DFT results

Formula & Symmetry & Method & Result \\
\hline
anatase-type tin(IV) oxide & - & revTPSS & unit-cell volume (12 atoms) 166.9 Å³; volume per atom 13.91 Å³ \\
PbHg$_{6}$Te$_{7}$ & R3m & GGA-PBE & unit cell volume (hexagonal axes, 42 atoms) 1615 Å³ \\
KNaZn$_{2}$P$_{2}$ & P4mm & r2SCAN+D3(BJ) & volume of the unit cell 122.3 Å³; number of formula units Z 1 \\
Dy$_{2}$LaCo$_{13}$Si$_{2}$ & P6/mmm & GGA-PBE & cell volume 252.9 Å³; number of formula units Z 1 \\
L12 Pd$_{3}$Au & - & r2SCAN meta-GGA & unit cell volume (Z = 1) 62.28 Å³; volume per atom 15.57 Å³ \\
MgPbSeS & I41md & PET-MAD-S 1.6 (machine-learned potential) & unit cell volume 384.9 Å³; number of atoms in the cell 16 \\
SrAgBi & P63/mmc & GGA-PBE & conventional cell volume 185.6 Å³; number of atoms in the cell 6 \\
Ni$_{2}$PdSn$_{4}$ & R$\bar{3}$m & r2SCAN meta-GGA & cell volume (hexagonal axes, Z = 3) 400.5 Å³; volume per atom 19.07 Å³ \\
α-AgGaO2 & R-3m & GGA-PBEsol & cell volume (hexagonal axes) 143.2 Å³; number of atoms in the cell 12 \\
ordered Al$_{2}$Zr$_{0.5}$Ti$_{0.5}$O$_{5}$ & Amm2 & GGA-PBEsol & volume of the conventional unit cell (32 atoms) 342.4 Å³; volume per atom 10.70 Å³ \\
Cr2Fe5Pd3 & P2/m & CHGNet 0.3.0 (machine-learned potential) & cell volume 127.5 Å³; number of formula units Z 1 \\
LiMg2CdAlS5 & Cc & r2SCAN+rVV10 & unit-cell volume 872.0 Å³; number of atoms in the cell 40 \\